Computed values

SnTi3N (No. 63) by hybrid DFT (HSE06) → volume of the conventional unit cell (20 atoms) 294.9 Å³
Ru2Rb3O8 (No. 166) by DFT (r2SCAN) → volume of the unit cell (hexagonal axes, 39 atoms) 719.9 Å³
Pd7AgO12 (No. 10) by r2SCAN+U → volume of the unit cell 228.4 Å³, number of formula units Z 1
ordered Si0.5Ge0.25Sn0.25 (No. 8) by DFT (r2SCAN) → cell volume V (16 atoms) 385.1 Å³, volume per atom 24.07 Å³
InSc2N3 (No. 12) by BEEF-vdW → unit-cell volume 290.6 Å³, number of atoms in the cell 24
Rh2SrSe4 (No. 166) by DFT (r2SCAN) → volume of the conventional unit cell (hexagonal axes, Z = 3) 475.0 Å³
GeZrO4 (No. 125) by MACE-MPA-0 (machine-learned potential) → unit cell volume 128.9 Å³, number of formula units Z 2, volume per atom 10.74 Å³
AgCu3Ca4Te4F4 (No. 121) by DFT (r2SCAN) → unit cell volume (32 atoms) 621.2 Å³
Bi6CaBa3Se13 (No. 11) by r2SCAN+rVV10 → conventional cell volume (Z = 2) 1368 Å³, volume per atom 29.74 Å³
W2Nb (No. 139) by DFT (r2SCAN) → unit cell volume (Z = 2) 99.06 Å³
ZnHgSe2 (P3m1) by r2SCAN+SOC → cell volume (8 atoms) 207.1 Å³
CuNiCo4 (No. 8) by MACE-MPA-0 (machine-learned potential) → unit cell volume (Z = 2) 133.2 Å³
AuScGeS3 (Cmcm) by DFT (r2SCAN) → unit cell volume 500.4 Å³, number of atoms in the cell 24
Ir12RuFe3 (No. 123) by DFT (r2SCAN) → unit-cell volume (Z = 1) 221.8 Å³
Si5N7 (No. 2) by DFT (r2SCAN) → unit cell volume 732.2 Å³, number of atoms in the cell 72
LaAlS3 (R-3c) by DFT (LDA) → cell volume (hexagonal axes) 585.0 Å³, number of formula units Z 6
Lu2Hf4C3N3 (P2/m) by SevenNet-l3i5 (machine-learned potential) → cell volume V 153.0 Å³, number of formula units Z 1
Sn2Mo (No. 70) by hybrid DFT (HSE06) → unit cell volume (48 atoms) 984.7 Å³
Al2Ir4Ta3Sb3 (No. 42) by r2SCAN+rVV10 → unit cell volume (Z = 4) 916.8 Å³
ordered Si0.5Ge0.5 (No. 51) by DFT (LDA) → unit-cell volume (4 atoms) 83.73 Å³, volume per atom 20.93 Å³
GaTlO2 (No. 122) by hybrid DFT (HSE06) → conventional cell volume 259.2 Å³, number of atoms in the cell 16
lutetium orthovanadate (No. 63) by r2SCAN+D3(BJ)-ATM → unit cell volume 339.5 Å³, number of formula units Z 4, volume per atom 14.15 Å³
rocksalt cesium chloride by DFT (r2SCAN) → cell volume V 344.0 Å³, number of atoms in the cell 8
Sc2SbS (No. 59) by hybrid DFT (HSE06) → conventional cell volume 173.7 Å³, number of atoms in the cell 8